r²SCAN+rVV10 predicts that Na2Pt(OH)6 in P-3 has a bulk modulus of 39 GPa. DFT-PBEsol gives ordered Cd0.25Zn0.75S0.75Se0.25 in Cm, No. 8 a bulk modulus of 69 GPa. r²SCAN+U predicts that Cr1 Na4 O4 in P-1, No. 2 has a bulk modulus of 60 GPa. DFT-r2SCAN gives ordered Ga0.2Al0.8Sb in I-4m2, No. 119 a bulk modulus of 56 GPa. r²SCAN+D3(BJ) predicts that ordered Ga0.875Al0.125Te in P3m1, No. 156 has a bulk modulus of 25 GPa. r²SCAN+rVV10 gives Ba1 Se4 Y2 in Pnma, No. 62 a bulk modulus of 57 GPa. DFT-PBEsol gives Sc5Si4 in Pnma a bulk modulus of 98 GPa. DFT-r2SCAN predicts that Ba6 Lu2 O18 W3 in R-3m, No. 166 has a bulk modulus of 123 GPa.